## tetragonal BaF$_{4}$Sr (space group P4/nmm)
vdW-DF-cx results
volume of the conventional unit cell: 215.3 Å³
number of atoms in the cell: 12

## ZrSiC2 (space group R3m)
PET-OMat-S (machine-learned potential) results
volume of the conventional unit cell (hexagonal axes): 162.7 Å³
number of atoms in the cell: 12

## IrAl7 (space group Cmmm)
HSE06 results
volume of the conventional unit cell (16 atoms): 242.2 Å³

## tetragonal Ge$_{2}$Mo$_{2}$TaZr (space group P4mm)
PET-OMat-S (machine-learned potential) results
volume of the conventional unit cell (Z = 1): 102.6 Å³
volume per atom: 17.11 Å³

## InAl4As4Sb (space group I-4m2)
PET-OMat-S (machine-learned potential) results
volume of the conventional unit cell: 518.9 Å³
number of formula units Z: 2

## hexagonal HgPbTb (space group P-62m)
r2SCAN results
volume of the conventional unit cell: 241.8 Å³
number of atoms in the cell: 9
volume per atom: 26.87 Å³

## monoclinic B$_{2}$MnO$_{6}$Pb$_{2}$ (space group C2/m)
r2SCAN+U results
volume of the conventional unit cell: 270.6 Å³
number of formula units Z: 2

## YAlO2S (space group P4mm)
r2SCAN+rVV10 results
volume of the conventional unit cell (5 atoms): 72.38 Å³

## orthorhombic CaSnSr (space group Pnma)
PET-OMAD-S (machine-learned potential) results
volume of the conventional unit cell (Z = 4): 403.1 Å³

## tetragonal F$_{6}$LaMn (space group P4/nmm)
r2SCAN+U results
volume of the conventional unit cell: 258.7 Å³
number of formula units Z: 2
volume per atom: 16.17 Å³

## cubic BiTe (bismuth monotelluride) (space group Fm-3m)
GFN1-xTB (tight binding) results
volume of the conventional unit cell: 244.6 Å³
number of atoms in the cell: 8
volume per atom: 30.58 Å³

## double perovskite IrLuO$_{6}$Sr$_{2}$
r2SCAN results
volume of the conventional unit cell (20 atoms): 267.8 Å³